In2Ba3N4 (space group Pnna) by r²SCAN => lattice thermal conductivity along a at 300 K by the Boltzmann equation in r2SCAN 1.00 W/(m K), lattice thermal conductivity along b at 300 K by the Boltzmann equation in r2SCAN 1.44 W/(m K), lattice thermal conductivity along c at 300 K by the Boltzmann equation in r2SCAN 0.91 W/(m K), free path beyond which half of the heat is carried at 300 K by the Boltzmann equation in r2SCAN 3.5 nm, mean lattice thermal conductivity with one isotope of each element at 300 K by the Boltzmann equation in r2SCAN 1.13 W/(m K), share of the heat-carrying phonons' scattering that is by four-phonon collisions at 300 K by the Boltzmann equation in r2SCAN 11.4 %
InZn2AgTe4 (space group I-42m) by r2SCAN+rVV10 => lattice thermal conductivity along a at 300 K by the Boltzmann equation in r2SCAN 3.79 W/(m K), lattice thermal conductivity along b at 300 K by the Boltzmann equation in r2SCAN 3.79 W/(m K), lattice thermal conductivity along c at 300 K by the Boltzmann equation in r2SCAN 3.33 W/(m K), free path beyond which half of the heat is carried at 300 K by the Boltzmann equation in r2SCAN 100.8 nm, mean lattice thermal conductivity with one isotope of each element at 300 K by the Boltzmann equation in r2SCAN 3.67 W/(m K), share of the heat-carrying phonons' scattering that is by four-phonon collisions at 300 K by the Boltzmann equation in r2SCAN 23.1 %
tin ditelluride (space group P-3m1) by r2SCAN+rVV10 (remark: without scattering by electrons; metallic, and in good metals electrons carry most of the heat; the lattice part leaves out scattering by electrons, so may be too high) => lattice thermal conductivity along a at 300 K by the Boltzmann equation in r2SCAN 3.36 W/(m K), lattice thermal conductivity along b at 300 K by the Boltzmann equation in r2SCAN 3.36 W/(m K), lattice thermal conductivity along c at 300 K by the Boltzmann equation in r2SCAN 0.72 W/(m K), mean lattice thermal conductivity with one isotope of each element at 300 K by the Boltzmann equation in r2SCAN 2.50 W/(m K), lattice thermal conductivity in its best direction at 300 K by the Boltzmann equation in r2SCAN 3.36 W/(m K)
Sr3Ga2As4 (space group C2/c) by r2SCAN+rVV10 => lattice thermal conductivity along a at 300 K by the Boltzmann equation in r2SCAN 1.84 W/(m K), lattice thermal conductivity along b at 300 K by the Boltzmann equation in r2SCAN 2.00 W/(m K), lattice thermal conductivity along c at 300 K by the Boltzmann equation in r2SCAN 1.57 W/(m K), free path beyond which half of the heat is carried at 300 K by the Boltzmann equation in r2SCAN 32.5 nm, mean lattice thermal conductivity with one isotope of each element at 300 K by the Boltzmann equation in r2SCAN 1.81 W/(m K), share of the heat-carrying phonons' scattering that is by four-phonon collisions at 300 K by the Boltzmann equation in r2SCAN 7.8 %